## Pt8In (I4/mmm), (100) surface, 12.6 Å film
HSE12s results
calculated band gap: 0.00 eV

## GaTl$_5$S$_4$ (Pmmn, #59)
r2SCAN+rVV10 results
mean Bader basin volume (Tl): 31.5 Å³
mean Bader basin volume (Ga): 12.1 Å³
mean Bader basin volume (S): 29.7 Å³

## La2CuMnS5 (Cmc21)
r2SCAN results
density: 4.93 g/cm³

## InLaTeO$_6$ (P312, #149), holes
HSE06 with spin–orbit coupling results
highest power factor over relaxation time (300 K): 19 ×10¹⁰ W/(m K² s)
highest power factor over relaxation time (600 K): 23 ×10¹⁰ W/(m K² s)
highest power factor over relaxation time (900 K): 22 ×10¹⁰ W/(m K² s)

## Eu3NpO7 (P-1)
HSE06 results
calculated gap of one spin: 4.04 eV

## CoTi (Pm-3m, #221), -1.2% uniaxial strain along [111]
WC results
volume: 12.7 Å³ per atom

## GaAs(110) covered by CoSi(100)
r2SCAN+rVV10 results
shortest distance across: 2.28 Å
interface dipole: -0.07 eV

## TiO$_2$(100) (P4$_2$/mnm) grown on PbZrO$_3$(011)
r2SCAN+rVV10 with HSE06 band edges results
valence offset (film less substrate): -0.86 eV
conduction offset (film less substrate): -1.02 eV

## Fm-3m Pt(100) on Fd-3m ZnAl2O4(100), fit 4
r2SCAN+rVV10 results
shortest distance across: 2.08 Å
interface dipole: 1.12 eV

## Ni$_6$CoW (Fmmm, #69)
r2SCAN results
magnetic moment: 0.00 μB per atom

## MnAg$_2$GeSe$_4$ (Pmn2$_1$, #31)
r2SCAN+rVV10 and PBEsol+U results
largest shear thickness coupling k2: 2.0 %
largest clamped film e31f: 0.28 C/m²
largest harvesting figure: 0.79 GPa

## amorphous Se$_{74}$Ge$_{12}$Si$_9$Ga$_5$
r2SCAN+D3 results
remark: a learned potential made the glass
calculated gap without tail states: 1.705 eV

## SrHfP$_2$O$_8$ (C2/c, #15)
r2SCAN results
electron effective mass: 3.40 electron masses

## LaYRuPd (F-43m)
HSE06 results
density of states within about 0.2 eV of the Fermi level: 0.456 states/eV per atom
mean Fermi velocity: 4.883 10⁵ m/s

## Ti$_2$GeO$_6$ (P4$_2$/mnm, #136), electron transport
r2SCAN with spin–orbit coupling results
Seebeck coefficient at 300 K (doping 1e+18 per cm³): -566 μV/K
Seebeck coefficient at 300 K (doping 1e+19 per cm³): -369 μV/K
Seebeck coefficient at 300 K (doping 1e+20 per cm³): -184 μV/K
Seebeck coefficient at 300 K (doping 1e+21 per cm³): -56 μV/K

## ZnCa$_3$O$_4$ (Pm, #6)
r2SCAN results
volume: 15.2 Å³ per atom

## Ga$_4$Ni$_4$Ca$_3$ (I-43m, #217), (110) surface, terminated by Ni over CaNi$_2$Ga$_2$
r2SCAN results
work function: 3.78 eV

## HfMn2O6 (P-31m)
r2SCAN results
remark: not the ground state
lowest optical phonon at the zone centre (negative if imaginary): 175.5 cm⁻¹

## ordered LaIn$_{0.5}$Ga$_{0.5}$ (Fm-3m, #225)
r2SCAN results
colour CIELAB (L*): 83
colour CIELAB (a*): -5
colour CIELAB (b*): 3
colour CIELAB (C*): 5

## Sc$_2$ZnS$_4$ thiospinel, holes
r2SCAN with spin–orbit coupling results
remark: The undoped crystal's own electrons and holes change the coefficient by 10 μV/K or more up to 10¹⁸ per cm³ at 900 K, and the second set's often at heavier doping and lower temperature too. Those values hang on the gap, and on giving electrons and holes the same relaxation time. r2SCAN usually makes a gap too narrow. HSE06 gives these bands a gap of 1.53 eV
highest power factor over relaxation time (with a coefficient of at least 100 microvolt per K, 300 K): 11 ×10¹⁰ W/(m K² s)

## AlNb$_{0.9}$Ta$_{0.1}$O$_4$ (C2/m, #12), randomly mixed alloy
r2SCAN results
mixing energy: 0.1 meV/atom
interaction parameter: 0.006 eV per shared site
density: 4.54 g/cm³
volume above Vegard's law: 0.0 %

## InTi$_2$N MAX phase, +3% biaxial strain in the (0001) plane, other dimensions held
LDA results
density of states within about 0.2 eV of the Fermi level: 0.617 states/eV per atom

## double perovskite RuNiLa$_2$O$_6$
r2SCAN+U results
rms displacement along one axis at 0 K (La): 0.034 Å
rms displacement along one axis at 0 K (Ni): 0.039 Å
rms displacement along one axis at 0 K (Ru): 0.030 Å
rms displacement along one axis at 0 K (O): 0.058 Å

## Li6CoO4 (P42/nmc)
r2SCAN+U results
distance to the next valence band of its spin: 0.10 eV

## Ag$_2$S$_3$ (Fdd2, #43), holes
HSE06 with spin–orbit coupling results
Seebeck coefficient at 300 K (doping 1e+18 per cm³): 431 μV/K
Seebeck coefficient at 300 K (doping 1e+19 per cm³): 239 μV/K
Seebeck coefficient at 300 K (doping 1e+20 per cm³): 85 μV/K

## IrCo$_4$Fe (P4/mmm, #123)
r2SCAN results
elastic constant (C11): 307 GPa
elastic constant (C12): 150 GPa
elastic constant (C13): 183 GPa
elastic constant (C33): 302 GPa
elastic constant (C44): 160 GPa
elastic constant (C66): 157 GPa

## HfPbCl$_6$ (P-31c, #163)
r2SCAN+rVV10 results
layer electron affinity: 3.53 eV
layer thickness between outermost nuclei: 2.86 Å
layer strain when freed: 0.0 %
layer spacing in the crystal: 5.73 Å
shortest contact between layers: 3.55 Å

## ScTa4B6 (Cmmm)
r2SCAN results
mean Bader charge (Sc): 1.56 e
mean Bader charge (Ta): 1.15 e
mean Bader charge (B): -1.03 e

## Ga$_4$InP$_4$Sb (R3m, #160)
PET-MAD-S 1.6 (machine-learned potential) results
lowest optical phonon at the zone centre (negative if imaginary): 37.39 cm⁻¹
mean lattice thermal conductivity at 300 K: 18.45 W/(m K)
lattice thermal conductivity across the c axis at 300 K: 22.25 W/(m K)
lattice thermal conductivity along the c axis at 300 K: 10.86 W/(m K)
mean lattice thermal conductivity at 300 K with a single isotope of each element: 18.86 W/(m K)

## C$_{15}$H$_{13}$N$_5$O (P-1, #2)
r2SCAN+rVV10 shifted to the HSE06 gap results
refractive index at 589 nm (at 31° from a): 1.70
refractive index at 589 nm (at 54° from b): 1.79
refractive index at 589 nm (at 41° from c): 1.85

## Ga$_2$CuAsTe$_2$ (I-4m2, #119), Si-for-Ga substitution ($\mathrm{Si_{Ga}}$), in the growth that favours it most
r2SCAN+rVV10 with HSE06 band edges results
formation energy with Fermi level at valence band top (charge +1): 0.36 eV
formation energy with Fermi level at valence band top (charge 0): 1.28 eV
formation energy with Fermi level at valence band top (charge -1): 2.41 eV

## GaBa$_2$SbS$_5$ (Pnma, #62)
r2SCAN+rVV10 results
electron density of states mass: 1.5 m_e
effective density of conduction states at 300 K: 4.6e+19 per cm³
distance to the next conduction band: 0.00 eV
hole mass: 1.7 m_e
hole density of states mass: 6.8 m_e
effective density of valence states at 300 K: 4.4e+20 per cm³